Simulation summary

With PET-MAD-S 1.6 (machine-learned potential), we obtain for Sc3InN4 [No. 123] a unit-cell volume (8 atoms) of 93.05 Å³.

Calculations on K3CdH5 [No. 140] with MACE-MPA-0 (machine-learned potential) yield a unit cell volume (36 atoms) of 696.5 Å³ and a volume per atom of 19.35 Å³.

Calculations on Y6IrIn2 [Amm2] with DFT-r2SCAN yield a conventional cell volume (18 atoms) of 505.3 Å³ and a volume per atom of 28.07 Å³.

With DFT-r2SCAN, we obtain for Ba7In4HfTa4O24 [No. 160] a unit-cell volume (hexagonal axes, 120 atoms) of 1708 Å³ and a volume per atom of 14.23 Å³.

Calculations on CdHgSTe [No. 160] with DFT-PBE yield a unit-cell volume (hexagonal axes) of 376.9 Å³ and a number of atoms in the cell of 12.

Calculations on Ag7TaO6 [R3] with DFT-PBEsol yield a conventional cell volume (hexagonal axes, Z = 3) of 648.4 Å³.

Calculations on WOs2Ga [P4/mmm] with DFT-PBEsol yield a conventional cell volume (Z = 1) of 56.82 Å³.

Calculations on Ta3Au2N2 [No. 194] with DFT-r2SCAN yield a unit-cell volume of 192.5 Å³ and a number of atoms in the cell of 14.

Calculations on Ba3SrCl8 [No. 221] with DFT (LDA) yield a cell volume (12 atoms) of 352.0 Å³ and a volume per atom of 29.33 Å³.

Calculations on Cs2AgScBr6 [Fm-3m] with SevenNet-l3i5 (machine-learned potential) yield a unit-cell volume (40 atoms) of 1390 Å³.

Calculations on Na3Bi2MnSe6 [No. 2] with r²SCAN+rVV10 yield a unit cell volume (Z = 1) of 297.5 Å³.

With PBEsol+D3(BJ), we obtain for Al7P3Sb4 [No. 44] a unit cell volume (28 atoms) of 694.1 Å³ and a volume per atom of 24.79 Å³.

With MACE-MPA-0 (machine-learned potential), we obtain for Sn2SeS3 [No. 166] a unit-cell volume (hexagonal axes) of 892.4 Å³ and a number of formula units Z of 6.

With r²SCAN+D3(BJ), we obtain for Ruddlesden-Popper Ba2SnO4 [I4/mmm] a cell volume V of 228.3 Å³ and a number of formula units Z of 2.

With PBEsol+U, we obtain for hexagonal delafossite ScCuO2 a cell volume of 101.2 Å³ and a number of atoms in the cell of 8.

With DFT-PBEsol, we obtain for InBi [F-43m] a unit-cell volume (8 atoms) of 303.8 Å³.

Calculations on NaCaIrH6 [No. 216] with DFT-PBEsol yield a cell volume (Z = 4) of 362.2 Å³ and a volume per atom of 10.06 Å³.

Calculations on Fe2Ta2Te5Se [No. 6] with r²SCAN+D3(BJ) yield a unit-cell volume (10 atoms) of 252.5 Å³ and a volume per atom of 25.25 Å³.

With DFT-PBE, we obtain for Ta3Ru2Si3 [Cmcm] a unit-cell volume of 483.8 Å³, a number of atoms in the cell of 32 and a volume per atom of 15.12 Å³.

Calculations on Nb3Ir4Zn [No. 123] with PET-OMat-S (machine-learned potential) yield a volume of the conventional unit cell of 125.7 Å³ and a number of atoms in the cell of 8.

Calculations on MgCd2ZnO4 [No. 8] with DFT-PBEsol yield a cell volume V of 221.9 Å³, a number of formula units Z of 2 and a volume per atom of 13.87 Å³.

Calculations on WTa2Al [No. 131] with PET-OMAD-S (machine-learned potential) yield a cell volume of 131.0 Å³ and a number of formula units Z of 2.

Calculations on Pd2BiTe [No. 187] with DFT-HSE06 yield a volume of the unit cell of 87.60 Å³, a number of formula units Z of 1 and a volume per atom of 21.90 Å³.

With DFT-PBE, we obtain for HoMnB3C [Pbam] a volume of the conventional unit cell (Z = 4) of 219.1 Å³.

With MACE-MPA-0 (machine-learned potential), we obtain for Mn3AuZn2 [No. 65] a unit-cell volume (12 atoms) of 176.6 Å³.

With r²SCAN+D3, we obtain for half-Heusler HfCoSb [F-43m] a cell volume V of 216.1 Å³ and a number of formula units Z of 4.

With r²SCAN+rVV10, we obtain for Cs3TaTe4 [No. 217] a unit cell volume (16 atoms) of 748.5 Å³.

With DFT-r2SCAN, we obtain for CaMg2PdSi [No. 139] a unit-cell volume (Z = 4) of 406.4 Å³.

Calculations on Ti5ZnAl4 [P4/mmm] with DFT-PBEsol yield a volume of the conventional unit cell of 155.8 Å³, a number of atoms in the cell of 10 and a volume per atom of 15.58 Å³.

Calculations on Ta3BN [Pnma] with DFT-r2SCAN yield a volume of the conventional unit cell of 250.2 Å³, a number of formula units Z of 4 and a volume per atom of 12.51 Å³.

Calculations on cubic LiTiS2 with DFT-PBE yield a unit-cell volume (64 atoms) of 1015 Å³.

Calculations on Sr2ZrSiO6 [Fm-3m] with DFT-r2SCAN yield a unit cell volume of 468.4 Å³ and a number of atoms in the cell of 40.